According to DFT (r2SCAN), glassy Fe$_{68}$B$_{27}$Ga$_{5}$ (remark: a learned potential made the glass) has a harmonic heat capacity at 100 K of 0.223 J/(g K), a harmonic heat capacity at 150 K of 0.327 J/(g K), a harmonic heat capacity at 200 K of 0.394 J/(g K), a harmonic heat capacity at 250 K of 0.438 J/(g K), a harmonic heat capacity at 300 K of 0.468 J/(g K) and a harmonic heat capacity at 400 K of 0.503 J/(g K).
At the DFT (r2SCAN) level, hexagonal ScAgIn in P6$_{3}$/mmc shows a width of the hyperbolic frequency range of 0.00 eV and an average interband contribution to Im(ε) in the 800–2500 nm range of 15.
According to r2SCAN+U+rVV10, Rb2CaNiCl6 in R-3m has a volume per atom of 26.7 Å3/atom.
At the DFT (r2SCAN) level, orthorhombic Ba$_{3}$Ga$_{3}$Si in Imm2 shows a d ln M/d ln V of -1.42 and a bulk modulus of 29.5 GPa.